Computed values

compound & space group & theory & result & expt. \\
\hline
YNi$_2$Zn & No. 194 & r²SCAN & E_above_hull 36 meV/atom; cohesive energy per atom 4.11 eV/atom; Fermi-level density of states 0.54 per eV per atom; band value of the electronic specific heat coefficient 5.12 mJ/(mol K²); theoretical density 6.98 g/cm3 & - \\
Cs$_3$Cd$_2$PuBr$_9$ & No. 164 & r2SCAN+U & E_above_hull 54 meV/atom; Fermi-level density of states 0.25 per eV per atom; band value of the electronic specific heat coefficient 8.7 mJ/(mol K²); theoretical density 4.76 g/cm3; density of states at the Fermi energy including spin-orbit interaction 0.24 per eV per atom & - \\
RuI$_2$Br & No. 38 & r2SCAN+rVV10 & E_above_hull 7 meV/atom; cohesive energy per atom 2.99 eV/atom; Fermi-level density of states 0.14 per eV per atom; band value of the electronic specific heat coefficient 1.28 mJ/(mol K²); theoretical density 5.84 g/cm3; energy of formation including the spin-orbit interaction -0.219 eV/atom & - \\
Th$_2$Al$_2$C$_3$ & No. 58 & r²SCAN & E_above_hull 0.0 meV/atom; cohesive energy per atom 6.44 eV/atom; Fermi-level density of states 0.06 per eV per atom; band value of the electronic specific heat coefficient 0.98 mJ/(mol K²); theoretical density 8.32 g/cm3; energy of formation including the spin-orbit interaction -0.458 eV/atom & - \\
Hf3GaCN & P-3m1 & r²SCAN & E_above_hull 66 meV/atom; cohesive energy per atom 6.90 eV/atom; Fermi-level density of states 0.30 per eV per atom; band value of the electronic specific heat coefficient 4.20 mJ/(mol K²); theoretical density 12.01 g/cm3; energy of formation including the spin-orbit interaction -1.181 eV/atom & - \\
BiNi$_2$Se$_2$ & No. 194 & r2SCAN+rVV10 & E_above_hull 111 meV/atom; cohesive energy per atom 3.75 eV/atom; Fermi-level density of states 0.47 per eV per atom; band value of the electronic specific heat coefficient 5.50 mJ/(mol K²); theoretical density 8.44 g/cm3; energy of formation including the spin-orbit interaction -0.174 eV/atom & - \\
ordered Ba₀.₅Sr₀.₅RhGe & P4mm & r2SCAN+rVV10 & E_above_hull 2 meV/atom; cohesive energy per atom 4.74 eV/atom; Fermi-level density of states 0.51 per eV per atom; band value of the electronic specific heat coefficient 3.60 mJ/(mol K²); theoretical density 6.00 g/cm3 & - \\
Hf$_2$Ni$_9$Ga & No. 123 & r²SCAN & E_above_hull 10 meV/atom; cohesive energy per atom 5.20 eV/atom; Fermi-level density of states 0.39 per eV per atom; band value of the electronic specific heat coefficient 11.0 mJ/(mol K²); theoretical density 10.95 g/cm3; energy of formation including the spin-orbit interaction -0.421 eV/atom & - \\
V$_2$Rh$_9$Al & No. 123 & r²SCAN & E_above_hull 22 meV/atom; cohesive energy per atom 5.62 eV/atom; Fermi-level density of states 0.64 per eV per atom; band value of the electronic specific heat coefficient 18.1 mJ/(mol K²); theoretical density 10.79 g/cm3 & - \\
Pt$_2$AlO$_6$ & No. 58 & r²SCAN & E_above_hull 60 meV/atom; cohesive energy per atom 4.83 eV/atom; Fermi-level density of states 0.41 per eV per atom; band value of the electronic specific heat coefficient 8.73 mJ/(mol K²); theoretical density 9.11 g/cm3; energy of formation including the spin-orbit interaction -1.301 eV/atom & - \\
TiRu$_4$Ga$_3$ & No. 139 & r²SCAN & E_above_hull 0.0 meV/atom; cohesive energy per atom 5.34 eV/atom; Fermi-level density of states 0.81 per eV per atom; band value of the electronic specific heat coefficient 15.20 mJ/(mol K²); theoretical density 10.04 g/cm3 & - \\
KAgScTe3 & P21/m & r2SCAN+rVV10 & E_above_hull 38 meV/atom; cohesive energy per atom 3.61 eV/atom; Fermi-level density of states 0.30 per eV per atom; band value of the electronic specific heat coefficient 4.20 mJ/(mol K²); theoretical density 5.16 g/cm3; energy of formation including the spin-orbit interaction -0.973 eV/atom & - \\
La$_2$NiPd$_3$Ga$_2$ & No. 156 & r²SCAN & E_above_hull 46 meV/atom; cohesive energy per atom 4.57 eV/atom; Fermi-level density of states 0.54 per eV per atom; band value of the electronic specific heat coefficient 10.08 mJ/(mol K²); theoretical density 8.22 g/cm3 & - \\
Ba2BiCu2S5 & C2/m & r²SCAN & E_above_hull 5 meV/atom; cohesive energy per atom 4.09 eV/atom; Fermi-level density of states 0.45 per eV per atom; band value of the electronic specific heat coefficient 10.6 mJ/(mol K²); theoretical density 5.41 g/cm3; energy of formation including the spin-orbit interaction -1.163 eV/atom & - \\
Ca$_5$Mg$_2$ & No. 166 & r²SCAN & E_above_hull 40 meV/atom; cohesive energy per atom 1.99 eV/atom; Fermi-level density of states 0.89 per eV per atom; band value of the electronic specific heat coefficient 14.70 mJ/(mol K²); theoretical density 1.64 g/cm3 & - \\
PdAu$_3$Al$_2$ & No. 12 & r²SCAN & E_above_hull 77 meV/atom; cohesive energy per atom 3.99 eV/atom; Fermi-level density of states 0.27 per eV per atom; band value of the electronic specific heat coefficient 3.90 mJ/(mol K²); theoretical density 12.86 g/cm3; energy of formation including the spin-orbit interaction -0.408 eV/atom & - \\
Ni5SiS2 & I4/mmm & r2SCAN+rVV10 & E_above_hull 7 meV/atom; cohesive energy per atom 4.91 eV/atom; Fermi-level density of states 0.40 per eV per atom; band value of the electronic specific heat coefficient 7.52 mJ/(mol K²); theoretical density 6.14 g/cm3 & - \\
Li$_8$CdTl$_3$ & No. 8 & r²SCAN & E_above_hull 11 meV/atom; cohesive energy per atom 1.92 eV/atom; Fermi-level density of states 0.32 per eV per atom; band value of the electronic specific heat coefficient 9.0 mJ/(mol K²); theoretical density 5.77 g/cm3; energy of formation including the spin-orbit interaction -0.289 eV/atom & - \\
Sc$_6$Ir$_2$In & No. 71 & r²SCAN & E_above_hull 42 meV/atom; cohesive energy per atom 5.23 eV/atom; Fermi-level density of states 0.99 per eV per atom; band value of the electronic specific heat coefficient 21.06 mJ/(mol K²); theoretical density 6.61 g/cm3; energy of formation including the spin-orbit interaction -0.694 eV/atom & - \\
Sr$_2$Pd$_6$GaSn & No. 12 & r²SCAN & E_above_hull 79 meV/atom; cohesive energy per atom 4.05 eV/atom; Fermi-level density of states 0.33 per eV per atom; band value of the electronic specific heat coefficient 7.8 mJ/(mol K²); theoretical density 7.64 g/cm3; energy of formation including the spin-orbit interaction -0.617 eV/atom & - \\
PuOs$_2$ & No. 227 & r²SCAN & E_above_hull 44 meV/atom; cohesive energy per atom 6.64 eV/atom; Fermi-level density of states 1.88 per eV per atom; band value of the electronic specific heat coefficient 13.32 mJ/(mol K²); theoretical density 19.17 g/cm3; energy of formation including the spin-orbit interaction -0.225 eV/atom & PuOs2 (MgZn2 type, P63/mmc): density 19.2 g/cm³ (X-ray) \\
VWPd4 & P4/mmm & r²SCAN & E_above_hull 48 meV/atom; cohesive energy per atom 5.00 eV/atom; Fermi-level density of states 0.61 per eV per atom; band value of the electronic specific heat coefficient 8.64 mJ/(mol K²); theoretical density 12.35 g/cm3; energy of formation including the spin-orbit interaction -0.151 eV/atom & - \\
AgMnUSe$_4$ & No. 74 & r²SCAN & E_above_hull 17 meV/atom; cohesive energy per atom 4.07 eV/atom; Fermi-level density of states 0.32 per eV per atom; band value of the electronic specific heat coefficient 5.25 mJ/(mol K²); theoretical density 6.81 g/cm3; energy of formation including the spin-orbit interaction -0.979 eV/atom & - \\
CeMg$_5$Ru$_2$ & No. 138 & r²SCAN & E_above_hull 0.0 meV/atom; cohesive energy per atom 3.40 eV/atom; Fermi-level density of states 0.35 per eV per atom; band value of the electronic specific heat coefficient 6.56 mJ/(mol K²); theoretical density 4.62 g/cm3 & - \\
CaMn$_6$Ge$_6$ & No. 191 & r²SCAN & E_above_hull 88 meV/atom; cohesive energy per atom 3.65 eV/atom; Fermi-level density of states 0.39 per eV per atom; band value of the electronic specific heat coefficient 11.8 mJ/(mol K²); theoretical density 7.01 g/cm3 & - \\
CaLaZn$_4$ & No. 216 & r²SCAN & E_above_hull 52 meV/atom; cohesive energy per atom 2.29 eV/atom; Fermi-level density of states 0.43 per eV per atom; band value of the electronic specific heat coefficient 6.12 mJ/(mol K²); theoretical density 6.00 g/cm3 & - \\
La$_4$Mn$_3$Sb$_8$ & No. 121 & r2SCAN+rVV10 & E_above_hull 0.0 meV/atom; cohesive energy per atom 4.23 eV/atom; Fermi-level density of states 0.29 per eV per atom; band value of the electronic specific heat coefficient 10.3 mJ/(mol K²); theoretical density 6.74 g/cm3; energy of formation including the spin-orbit interaction -0.920 eV/atom & - \\
BaMg6Ga4 & P-6m2 & r²SCAN & E_above_hull 0.0 meV/atom; cohesive energy per atom 2.42 eV/atom; Fermi-level density of states 0.28 per eV per atom; band value of the electronic specific heat coefficient 7.2 mJ/(mol K²); theoretical density 3.82 g/cm3 & - \\
Ni$_2$Pt$_5$B$_4$ & No. 12 & r²SCAN & E_above_hull 84 meV/atom; cohesive energy per atom 5.88 eV/atom; Fermi-level density of states 0.32 per eV per atom; band value of the electronic specific heat coefficient 8.2 mJ/(mol K²); theoretical density 14.81 g/cm3; energy of formation including the spin-orbit interaction -0.178 eV/atom & - \\
Pd3CuZn6 & P21/m & r²SCAN & E_above_hull 28 meV/atom; cohesive energy per atom 2.89 eV/atom; Fermi-level density of states 0.29 per eV per atom; band value of the electronic specific heat coefficient 6.8 mJ/(mol K²); theoretical density 9.41 g/cm3 & - \\
K₃PbCe₂S₆ & C2/m, no. 12 & r2SCAN+rVV10 & E_above_hull 0.0 meV/atom; cohesive energy per atom 4.53 eV/atom; Fermi-level density of states 0.90 per eV per atom; band value of the electronic specific heat coefficient 25.3 mJ/(mol K²); theoretical density 4.02 g/cm3; energy of formation including the spin-orbit interaction -1.757 eV/atom & - \\
Th₂IrCl₂ & C2/m, no. 12 & r2SCAN+rVV10 & E_above_hull 0.0 meV/atom; cohesive energy per atom 6.34 eV/atom; Fermi-level density of states 0.66 per eV per atom; band value of the electronic specific heat coefficient 7.85 mJ/(mol K²); theoretical density 8.57 g/cm3; energy of formation including the spin-orbit interaction -1.741 eV/atom & - \\